crystal, symmetry, functional, result
MnPt2CoB2, Cm, DFT (PBEsol), unit cell volume (12 atoms) 127.6 Å³
NbRe2B, Cmcm, r2SCAN meta-GGA, unit cell volume (Z = 4) 209.6 Å³
Zn2CdHgS3Se, Pm, MACE-MPA-0 (machine-learned potential), unit cell volume 192.6 Å³; number of atoms in the cell 8
Li2NH, "Cmcm, no. 63", r2SCAN+rVV10, unit cell volume 121.4 Å³; number of formula units Z 4
beta-GaSe, "P63/mmc, no. 194", HSE06+D3, unit cell volume (8 atoms) 189.5 Å³
SrAl2O4, P21, r2SCAN+D4, unit cell volume 380.0 Å³; number of formula units Z 4; volume per atom 13.57 Å³
2H-SnS2, P-3m1, PET-OMAD-S+D3(BJ) (machine-learned potential), unit cell volume 63.02 Å³; number of atoms in the cell 3
CeIr2, Fd-3m, r2SCAN meta-GGA, unit cell volume 436.1 Å³; number of atoms in the cell 24
C20H24N2O10, "P-1, no. 2", r2SCAN+rVV10, unit cell volume (56 atoms) 462.6 Å³
Zr2O2TeS, P21, MACE-MPA-0 (machine-learned potential), unit cell volume 202.0 Å³; number of formula units Z 2
Na2C6O, "P-3m1, no. 164", r2SCAN+rVV10, unit cell volume (Z = 1) 108.0 Å³; volume per atom 12.00 Å³
NiCoC4, "R-3m, no. 166", DFT (PBEsol), unit cell volume (hexagonal axes) 139.9 Å³; number of atoms in the cell 18
Co7Ti4Si4, "P-43m, no. 215", r2SCAN meta-GGA, unit cell volume (15 atoms) 180.8 Å³
AgNi2V, "P4/mmm, no. 123", vdW-DF2, unit cell volume (4 atoms) 57.30 Å³; volume per atom 14.32 Å³
Al9Mn2, "P21/c, no. 14", r2SCAN meta-GGA, unit cell volume 338.8 Å³; number of atoms in the cell 22
NaKPH, "P3m1, no. 156", vdW-DF2, unit cell volume (Z = 1) 96.40 Å³; volume per atom 24.10 Å³
BiZn4Se2Cl, "I4/mmm, no. 139", SCAN+rVV10, unit cell volume (Z = 2) 320.2 Å³
FeBiO3, "Cc, no. 9", r2SCAN meta-GGA, unit cell volume (Z = 8) 586.0 Å³
Al2Ga5As4Sb3, "R3m, no. 160", r2SCAN+D4, "unit cell volume (hexagonal axes, Z = 3) 1055 Å³; volume per atom 25.13 Å³"
CdF2, "P42/mnm, no. 136", PET-MAD-S 1.6 (machine-learned potential), unit cell volume 91.37 Å³; number of formula units Z 2; volume per atom 15.23 Å³
NbTaLi2O6, "I4mm, no. 107", SevenNet-0 (machine-learned potential), unit cell volume 257.4 Å³; number of atoms in the cell 20; volume per atom 12.87 Å³
Al4GeSb2Te, I-42m, DFT-LDA, unit cell volume 434.0 Å³; number of formula units Z 2
Na4Cr2O8·3H2O, "Fdd2, no. 43", r2SCAN meta-GGA, unit cell volume 2018 Å³; number of atoms in the cell 184; volume per atom 10.97 Å³
SnTiPbO6, "P21/c, no. 14", r2SCAN+rVV10, unit cell volume (Z = 4) 422.6 Å³
delta-Ni2Al3, "P-3m1, no. 164", MACE-MPA-0 (machine-learned potential), unit cell volume (Z = 1) 69.25 Å³
Ga2WNb5, "P-4m2, no. 115", r2SCAN meta-GGA, unit cell volume 134.6 Å³; number of atoms in the cell 8
TaSbS5, "I4mm, no. 107", DFT (PBE), unit cell volume 484.2 Å³; number of formula units Z 2
Cd2HgZnSe4, R3m, PET-MAD-S 1.6 (machine-learned potential), unit cell volume (hexagonal axes) 659.5 Å³; number of formula units Z 3
Al3PtSr, "Fmm2, no. 42", HSE06 hybrid DFT, unit cell volume 416.0 Å³; number of formula units Z 4
wurtzite AgI, -, PET-OMAD-S+D3(BJ) (machine-learned potential), unit cell volume 129.0 Å³; number of atoms in the cell 4
GaLi5N2Te, "P4/mmm, no. 123", PET-OMat-S (machine-learned potential), unit cell volume 145.1 Å³; number of atoms in the cell 9; volume per atom 16.12 Å³
AlBN2, "Pmc21, no. 26", r2SCAN meta-GGA, unit cell volume 64.47 Å³; number of formula units Z 2